With r2SCAN meta-GGA, we obtain for Nb₅AlSb₂ in I4/mcm, #140 an energy above the hull (EAH) of 15 meV per atom, a cohesive energy of the solid of 5.48 eV atom⁻¹, a total density of states (TDOS) at EF of 0.45 per eV per atom, a Sommerfeld parameter γ from the bare DOS at EF of 8.48 mJ/(mol K²), a calculated density of 8.30 g/cm3 and a ΔEf with SOC of -0.377 eV atom⁻¹. With r2SCAN meta-GGA, we obtain for WPdPt₆ in P4/mmm, #123 an energy above the hull (EAH) of 5 meV per atom, a cohesive energy of the solid of 5.98 eV atom⁻¹, a total density of states (TDOS) at EF of 0.75 per eV per atom, a Sommerfeld parameter γ from the bare DOS at EF of 14.08 mJ/(mol K²), a calculated density of 19.94 g/cm3 and a ΔEf with SOC of -0.192 eV atom⁻¹. With r2SCAN meta-GGA, we obtain for Ca₂La₃Sn₄ in P2₁/c, #14 an energy above the hull (EAH) of 94 meV per atom, a cohesive energy of the solid of 4.03 eV atom⁻¹, a total density of states (TDOS) at EF of 0.52 per eV per atom, a Sommerfeld parameter γ from the bare DOS at EF of 11.07 mJ/(mol K²), a calculated density of 5.35 g/cm3 and a ΔEf with SOC of -0.813 eV atom⁻¹. With r2SCAN meta-GGA, we obtain for YCd₃ in Cmcm, #63 an energy above the hull (EAH) of 0.0 meV per atom, a cohesive energy of the solid of 2.16 eV atom⁻¹, a total density of states (TDOS) at EF of 0.46 per eV per atom, a Sommerfeld parameter γ from the bare DOS at EF of 4.28 mJ/(mol K²) and a calculated density of 7.59 g/cm3.